* beta-lithium ammonium sulphate (Pna2_1): r2SCAN energy above the hull (EAH) 0.0 meV atom⁻¹, cohesive energy per atom 3.99 eV/atom, mass density 1.92 g/cc; vs experiment: density 1.896 g/cm³ (II, 298 K, X-ray)
* ordered Cd0.5Hg0.5Te (Pnma), (0 0 1) slab, slab thickness = 12.0 Å: PBEsol mean NN distance 2.751 angstrom, z_max − z_min of the slab's atomic positions 10.26 angstrom, minimum distance between any two atoms 2.727 angstrom